First-principles data

Within r2SCAN meta-GGA, NPS2Y4 (P2/m) is found to have a ρλ figure of merit along the worst transport axis of 24.4 ×10⁻¹⁶ Ω m².
Ga2HfRh (Cmcm) was studied in r2SCAN meta-GGA, where its ρλ figure of merit along the worst transport axis equals 24.6 ×10⁻¹⁶ Ω m².
Within r2SCAN meta-GGA, Pd5SnY (P4/mmm) is found to have a ρλ figure of merit along the worst transport axis of 26.7 ×10⁻¹⁶ Ω m².
Within r2SCAN meta-GGA, Au2CNTi4 (P-3m1) is found to have a ρλ figure of merit along the worst transport axis of 21.3 ×10⁻¹⁶ Ω m².
Within r2SCAN meta-GGA, Ag2Al3Ba (P6/mmm) is found to have a ρλ figure of merit along the worst transport axis of 16.5 ×10⁻¹⁶ Ω m².
Ir4RuTi5 (P4/mmm) was studied in r2SCAN meta-GGA, where its ρλ figure of merit along the worst transport axis equals 15.9 ×10⁻¹⁶ Ω m².
Pd5SiZr (P4/mmm) was studied in r2SCAN meta-GGA, where its ρλ figure of merit along the worst transport axis equals 37.0 ×10⁻¹⁶ Ω m².
La3NiIn11 (P4/mmm) was studied in r2SCAN meta-GGA, where its ρλ figure of merit along the worst transport axis equals 31.6 ×10⁻¹⁶ Ω m².